| formula | space group | method | result |
|---|---|---|---|
| NaBiF6 | R-3 | r2SCAN meta-GGA | electron mass (in the ab plane) 1.4 m_e; electron mass (along c) 1.3 m_e |
| tetragonal GdTbZn2As2O2 | P4mm, tetragonal | r2SCAN meta-GGA | electron mass (in the ab plane) 0.27 m_e; electron mass (along c) 1.2 m_e |
| triclinic KCoFe2Cl8 | P1, triclinic | r²SCAN+U+rVV10 | electron mass (at 5° from the normal to the ac plane) 7.0 m_e; electron mass (at 3° from a) 17 m_e |
| tetragonal Li2SrRu2O7 | I4/mmm, tetragonal | r2SCAN meta-GGA | electron mass (in the ab plane) 0.18 m_e |
| Cs3Pb2Cl4F3 | Imm2 | r²SCAN+rVV10 | electron mass (along c) 0.19 m_e; electron mass (along a) 8.8 m_e |
| Rb2MoAs2O9 | P-1 | r2SCAN meta-GGA | electron mass (at 14° from the normal to the ab plane) 1.8 m_e; electron mass (at 8° from b) 12 m_e |
| RbGe2SiP3 | Pmc21 | r²SCAN+rVV10 | electron mass (along c) 0.33 m_e; electron mass (along a) 0.36 m_e; electron mass (along b) 0.93 m_e |
| FrClF4 | C2/c | r2SCAN meta-GGA | electron mass (at 5° from a) 5.0 m_e; electron mass (along b) 9.9 m_e; electron mass (at 5° from the normal to the ab plane) 17 m_e |
| monoclinic SrPbI4 | P2/m, monoclinic | r²SCAN+rVV10 | electron mass (along b) 0.26 m_e; electron mass (along c) 1.0 m_e; electron mass (along a) 4.2 m_e |
| orthorhombic V3OF7 | C222_1, orthorhombic | r²SCAN+U | electron mass (along a) 4.2 m_e; electron mass (along c) 5.2 m_e; electron mass (along b) 32 m_e |
| KFe2VCl8 | P-1 | r²SCAN+U+rVV10 | electron mass (at 13° from a) 12 m_e; electron mass (at 13° from the normal to the ac plane) 36 m_e |
| trigonal KSO3Cl | P-3m1, trigonal | r2SCAN meta-GGA | electron mass (in the ab plane) 1.4 m_e; electron mass (along c) 0.87 m_e |